First-principles data

1. LiSbTe2 (space group R-3m): DFT-PBE CBM effective mass 0.15 m0
2. MgMn<sub>2</sub>Ni<sub>4</sub>Al (space group P4/mmm): DFT-r2SCAN saturation magnetization 1.18 T, absolute value of the spin polarization at E<sub>F</sub> 38 %, energy of the lowest non-ferromagnetic order relative to the ferromagnetic state 70 meV per magnetic atom
3. MgPt<sub>3</sub> (space group Pm-3m): DFT-r2SCAN lowest principal value of ρ<sub>e</sub>-ph at 300 K from the r2SCAN functional 13.03 uOhm cm
4. Mg<sub>2</sub>NiGa (space group Fm-3m): DFT-r2SCAN average volume per atom 15.7 A^3/atom
5. MnFePdNi (space group Ama2): DFT-PBE computed energy band gap 0.00 eV
6. ordered AlAs<sub>0.25</sub>Sb<sub>0.75</sub> (space group P-4m2): DFT-PBEsol (remark: doubtful) average electronic part of the relative permittivity 11.83, direction-averaged lattice contribution to the thermal conductivity at 300 K 26.26 W/m·K, κ<sub>L</sub> perpendicular to c at 300 K 29.00 W/m·K, lattice contribution to the c-axis thermal conductivity at 300 K 20.80 W/m·K, average κ<sub>L</sub> at 300 K (isotopically pure) 26.70 W/m·K, n<sub>∞</sub> (orientational average) 3.440
7. MnTcO<sub>3</sub> (space group R3): r2SCAN+U crystallographic density D<sub>x</sub> 5.84 g/cm^3
8. LuRhF<sub>6</sub> (space group R-3): r2SCAN, of the electrons alone, at long wavelengths refraction index 1.625, birefringence Δn 0.043
9. K<sub>3</sub>InP<sub>2</sub> (space group Ibam): DFT-HSE06 computed E<sub>g</sub>^dir 1.52 eV, crystallographic density D<sub>x</sub> 2.56 g/cm^3 [observed: density = 2.58 g/cm³ (orthorhombic, X-ray density)]
10. Eu<sub>2</sub>SiN<sub>3</sub>H (space group Immm): DFT-r2SCAN E<sub>form</sub> -0.95 eV atom⁻¹
11. CsPt<sub>3</sub>Tl<sub>5</sub>(0001) surface (space group P6/mmm), another termination: DFT-r2SCAN specific surface energy 0.25 J/m2
12. Nb<sub>2</sub>FeC (space group P6<sub>3</sub>/mmc): DFT-r2SCAN largest atom-resolved magnetic moment 2.73 μB, saturation magnetization 0.44 T, absolute value of the spin polarization at E<sub>F</sub> 10 %, energy of the lowest non-ferromagnetic order relative to the ferromagnetic state 12 meV per magnetic atom
13. Ti<sub>2</sub>TaAl<sub>3</sub> (space group Pmmm), (100) in-plane biaxial strain of +1%: DFT-PBEsol a 2.796 Å, b-axis length 4.097 Å, lattice parameter c 8.481 Å, crystallographic density D<sub>x</sub> 6.114 g/cm^3, average nearest-neighbor distance ⟨d<sub>NN</sub>⟩ 2.796 Å, shortest Ta nearest-neighbour distance 2.796 Å
14. Ba<sub>4</sub>Bi<sub>2</sub>O (space group I4mm): r2SCAN+rVV10 crystallographic density D<sub>x</sub> 6.29 g/cm^3, energy relative to competing phases -64 meV per atom, cohesion energy 4.14 eV atom⁻¹
15. Sr<sub>2</sub>FeAlO<sub>5</sub> (space group Ima2): r2SCAN+U energy of the lowest non-ferromagnetic order relative to the ferromagnetic state -140.1 meV per magnetic atom
16. HfVB<sub>2</sub> (space group P4/mmm): SevenNet-0 (machine-learned potential) lowest q = 0 optical phonon frequency ν<sub>opt</sub> (minus sign if imaginary) 103.8 cm⁻¹